{"compound": "ThP", "space_group": "Pm-3m", "method": "LDA", "unit cell volume (2 atoms) [Å³]": 42.74, "volume per atom [Å³]": 21.37}